First-principles data

ordered Cd0.75Zn0.25Se (P-43m, #215) | DFT (r2SCAN) | lattice thermal conductivity along a at 300 K by the Boltzmann equation in r2SCAN: 5.72 W/(m K) | lattice thermal conductivity along b at 300 K by the Boltzmann equation in r2SCAN: 5.72 W/(m K) | lattice thermal conductivity along c at 300 K by the Boltzmann equation in r2SCAN: 5.72 W/(m K) | free path beyond which half of the heat is carried at 300 K by the Boltzmann equation in r2SCAN: 137.9 nm | mean lattice thermal conductivity with one isotope of each element at 300 K by the Boltzmann equation in r2SCAN: 5.80 W/(m K) | share of the heat-carrying phonons' scattering that is by four-phonon collisions at 300 K by the Boltzmann equation in r2SCAN: 24.3 %
MgIn2N2 (R-3m) | DFT (r2SCAN) | lattice thermal conductivity along a at 300 K by the Boltzmann equation in r2SCAN: 9.87 W/(m K) | lattice thermal conductivity along b at 300 K by the Boltzmann equation in r2SCAN: 9.87 W/(m K) | lattice thermal conductivity along c at 300 K by the Boltzmann equation in r2SCAN: 9.24 W/(m K) | free path beyond which half of the heat is carried at 300 K by the Boltzmann equation in r2SCAN: 34.7 nm | mean lattice thermal conductivity with one isotope of each element at 300 K by the Boltzmann equation in r2SCAN: 9.68 W/(m K) | share of the heat-carrying phonons' scattering that is by four-phonon collisions at 300 K by the Boltzmann equation in r2SCAN: 7.1 %